First-principles data

lead monosulfide (No. 186) was studied in r²SCAN+rVV10, where its volume of the conventional unit cell (Z = 4) equals 235.6 Å³. V2N (I41/amd) was studied in DFT (PBE), where its volume of the conventional unit cell (Z = 4) equals 129.6 Å³. Within SevenNet-0 (machine-learned potential), Na4Ba2SrCaBi4 (C2/m) is found to have a volume of the conventional unit cell of 823.6 Å³ and a number of formula units Z of 2. In2PAs (Cm) was studied in DFT (LDA), where its volume of the conventional unit cell equals 629.9 Å³, its number of formula units Z equals 6 and its volume per atom equals 26.24 Å³. InBS3 (Cm) was studied in r²SCAN+rVV10, where its volume of the conventional unit cell (10 atoms) equals 224.3 Å³. Ca$_6$C$_9$H$_9$I$_2$Br$_{10}$ (No. 147) was studied in DFT (r2SCAN), where its volume of the conventional unit cell equals 1575 Å³ and its number of formula units Z equals 2. ordered Ga$_{0.5}$Al$_{0.5}$N (No. 8) was studied in PET-MAD-S 1.6 (machine-learned potential), where its volume of the conventional unit cell equals 174.4 Å³ and its number of atoms in the cell equals 16. Within SevenNet-0 (machine-learned potential), Ni$_2$In$_3$ (No. 164) is found to have a volume of the conventional unit cell of 90.58 Å³ and a number of atoms in the cell of 5. K$_2$LiOs$_2$O$_6$ (No. 148) was studied in DFT (PBE), where its volume of the conventional unit cell (hexagonal axes, Z = 3) equals 468.6 Å³. chalcopyrite BeSnAs$_2$ (No. 122) was studied in DFT (r2SCAN), where its volume of the conventional unit cell (16 atoms) equals 355.8 Å³. ZrOSe (No. 198) was studied in DFT (r2SCAN), where its volume of the conventional unit cell equals 199.8 Å³, its number of atoms in the cell equals 12 and its volume per atom equals 16.65 Å³. Ag$_3$PuBr$_7$ (No. 8) was studied in r²SCAN+rVV10, where its volume of the conventional unit cell (22 atoms) equals 684.2 Å³ and its volume per atom equals 31.10 Å³. Within hybrid DFT (HSE06), Ba$_3$ZnP$_2$O (No. 123) is found to have a volume of the conventional unit cell (7 atoms) of 218.9 Å³ and a volume per atom of 31.27 Å³. Bi$_3$CrO$_6$ (No. 11) was studied in r²SCAN+U, where its volume of the conventional unit cell equals 330.4 Å³ and its number of formula units Z equals 2. CaLaZnTaO6 (Cm) was studied in SevenNet-0+D3(BJ) (machine-learned potential), where its volume of the conventional unit cell (Z = 2) equals 250.9 Å³. Na$_7$GdBe$_8$GaO$_4$(AsO$_4$)$_7$ (No. 5) was studied in DFT (r2SCAN), where its volume of the conventional unit cell (112 atoms) equals 1365 Å³.